formula & symmetry & case & method & result \\
\hline
SrCa7 & No. 225 & - & r2SCAN & shear modulus μ 7.9 GPa; modulus of elasticity 20.5 GPa; lateral contraction ratio ν 0.30; ρ 1.71 g/cm^3; inverse volume compressibility 16.8 GPa; universal elastic anisotropy index 3.5 \\
Mn3FeZnAl3 & P4mm & (001) surface & r2SCAN & γ_surf 1.66 J m⁻² \\
alpha-caesium antimony chloride & No. 150 & - & PBE & enthalpy of formation -1.47 eV/atom \\
BaMg2O3 & No. 36 & - & r2SCAN & high-frequency dielectric constant ε_∞ (r2SCAN) 3.29 \\